{"formula": "strontium metavanadate (SrV2O6)", "sg": "Pnma", "xc": "r2SCAN meta-GGA", "shear modulus [GPa]": 45, "Young's modulus [GPa]": 116}
{"formula": "Hf3ZrO8", "sg": "P-1", "xc": "HSE06 hybrid DFT", "calculated minimum direct band gap [eV]": 5.58, "calculated band gap in the presence of spin-orbit coupling [eV]": 5.51, "calculated minimum direct band gap with spin-orbit coupling [eV]": 5.58}
{"formula": "Fe6AlGaSi4", "sg": "I4/mmm", "case": "+1.5% uniaxial deformation along [001]", "xc": "PET-MAD-S 1.6 (machine-learned potential)", "remark": "without LO-TO splitting", "highest phonon wavenumber at q = 0 (without LO–TO splitting) [cm⁻¹]": 432}
{"formula": "Au(SeO3)Cl", "sg": "P-1", "case": "Co_Au, Wyckoff position 2i (0.0, 0.58, 0.19)", "xc": "r2SCAN+rVV10 with HSE06 band edges", "unpaired-electron count n_unp at a net charge of +1": 3, "unpaired-electron count n_unp at a net charge of 0": 2, "unpaired-electron count n_unp at a net charge of -1": 3}
{"formula": "bismuth orthoborate (BiBO3)", "sg": "P21/c", "case": "at a temperature of 600 K", "xc": "r2SCAN meta-GGA", "median mean free path of heat-carrying phonons [nm]": 4.3, "median vg of heat-carrying phonons [km s⁻¹]": 1.9, "median lifetime of heat-carrying phonons [ps]": 2.4}
{"formula": "Gd3CuO6", "sg": "P-1", "xc": "HSE06 hybrid DFT", "site magnetic moment (max.) [μ_B]": 6.87, "volume magnetization μ0M [T]": 0.00, "energy change from FM to the most stable non-FM ordering [meV per magnetic atom]": -2}
{"formula": "CsScCl4", "sg": "Pbcn", "xc": "r2SCAN+rVV10", "shortest Sc–Cl bond length [Å]": 2.40, "shortest Cs–Cl bond length [Å]": 3.40}
{"formula": "Na3Ca4(PO4)3(TeO3)", "sg": "P63", "xc": "r2SCAN meta-GGA", "∂Eg/∂p [meV/GPa]": -1.8, "calculated bandgap volume deformation potential αV [eV]": 0.12, "calculated hydrostatic deformation potential of the lowest direct gap (dE/d ln V) [eV]": 0.22, "bulk modulus [GPa]": 68.5}
{"formula": "dilithium naphthalenedicarboxylate (C12H6Li2O4)", "sg": "P21/c", "case": "V_H, 4e site (0.5, 0.05, 0.17), in equilibrium with the decomposition products of the host", "xc": "r2SCAN+rVV10 with HSE06 band edges", "remark": "further charges may be stable", "ΔHf (EF = E_VBM + Eg/2) [eV]": 2.17}
{"formula": "La4N2BrCl", "sg": "P-6m2", "xc": "r2SCAN meta-GGA", "real part of the dielectric function at 633 nm": -6.6, "ε″(633 nm)": 7.5}
{"formula": "P63/mmc Pr(0001)/C2/m NbSb2(10-1) stack", "xc": "r2SCAN+rVV10", "work of separation W_sep [J/m2]": 2.42, "minimum interfacial distance [Å]": 3.07, "junction contact potential [eV]": -1.48}
{"formula": "Ta2TiC3", "sg": "P-3m1", "case": "N_C (site 4 of 4), 1 of 24 replaced", "xc": "SCAN+rVV10", "remark": "doubtful: it includes the strain energy of another functional's geometry", "substitutional energy [eV]": -1.12}
{"formula": "CsMgCrCl6", "sg": "P312", "xc": "r2SCAN+U+rVV10", "size of the Mg NMR quadrupolar coupling CQ [MHz]": 0.966, "highest-frequency Mg NQR line [MHz]": 0.290, "EFG tensor eigenvalue Vzz for Cr [×10²¹ V/m²]": 0.093, "asymmetry parameter η of the Cr EFG tensor": 0.00, "size of the Cr NMR quadrupolar coupling CQ [MHz]": 0.339, "highest-frequency Cr NQR line [MHz]": 0.169}
{"formula": "Fm-3m YB12(110)/R-3c Cr2O3(01-12) stack", "xc": "r2SCAN+rVV10", "remark": "this method failed a lab check: work of separation", "work of separation W_sep [J/m2]": 2.37}
{"formula": "LaPt2GeSb", "sg": "P21/m", "xc": "r2SCAN meta-GGA", "mean imaginary dielectric constant ε₂ due to interband transitions at wavelengths of 800 to 2500 nm": 23}
{"formula": "HgCdTe2", "sg": "R3m", "xc": "r2SCAN+rVV10 shifted to the HSE06 gap", "ordinary refractive index at 589 nm": 3.27, "refractive index at 589 nm for light polarized along c": 3.36}